Task: estimate the r²SCAN+rVV10 shifted to the HSE06 gap result for zinc indium selenide (ZnIn2Se4) (P-42m).
Answer: refractive index at 589 nm (across c) 2.88 and refractive index at 589 nm (along c) 3.02

Task: estimate the MACE-MPA-0 (machine-learned potential) result for the strontium hafnium niobium selenide Sr2HfNbSe6 (P4/mmm).
Answer: lowest optical phonon at the zone centre (negative if imaginary) -65.77 cm⁻¹

Q: What does r²SCAN+rVV10 with HSE06 band edges give for Mo(110) on TiO2(101) (anatase structure)?
A: The electron barrier is 0.10 eV.

Task: estimate the PBEsol result for the indium gallium nitride InGa2N3 (P3m1).
Answer: energy of formation -0.32 eV per atom